## HfZr3Nb2N6 (hafnium zirconium niobium nitride) (P-6m2, No. 187)
HSE results
volume of the unit cell: 135.6 Å³
number of formula units Z: 1
volume per atom: 11.30 Å³

## Be3ZnSe4 (beryllium zinc selenide) (P-43m, No. 215)
r²SCAN results
volume of the unit cell (8 atoms): 148.6 Å³
volume per atom: 18.57 Å³

## CsAu2F3 (Immm)
vdW-DF3-opt2 results
volume of the unit cell: 243.8 Å³
number of atoms in the cell: 12
volume per atom: 20.32 Å³

## KGeSb (P63mc)
PET-OMAD-S (machine-learned potential) results
volume of the unit cell: 187.5 Å³
number of formula units Z: 2